crystal	space group	case	theory	Sn isomer shift relative to CaSnO3 or SnO2 [mm/s]	quadrupolar splitting for Sn [mm/s]	EFG tensor eigenvalue Vzz for Sn [×10²¹ V/m²]	tin electric field gradient (EFG) asymmetry parameter
monoclinic LaIn2SnTe4	P2/m	119Sn Mössbauer spectrum	r²SCAN+rVV10	3.50	-0.30	3.53	0.47
triclinic MnSnO(PO4)	P-1	119Sn Mössbauer spectrum	DFT-r2SCAN	1.11	1.64	-18.4	0.70
orthorhombic Mn2CuSnGe	Pmma	119Sn Mössbauer spectrum	DFT-r2SCAN	1.78	1.65	-19.7	0.24
monoclinic Ta4NbSn	C2/m	119Sn Mössbauer spectrum	DFT-r2SCAN	1.39	0.29	-3.39	0.41
triclinic RbSnSe2S	P-1	119Sn Mössbauer spectrum	r²SCAN+rVV10	1.38	0.55	-6.09	0.73
Zr5Sn2C3	R-3m	119Sn Mössbauer spectrum	DFT-r2SCAN	2.08	2.60	-31.4	0.00
rhombohedral Sr3ScSn6	R-3c	119Sn Mössbauer spectrum	DFT-r2SCAN	2.09	-0.91	10.6	0.48
monoclinic Ba2GaSn	P2_1/m	119Sn Mössbauer spectrum	DFT-r2SCAN	1.95	0.98	-10.4	0.91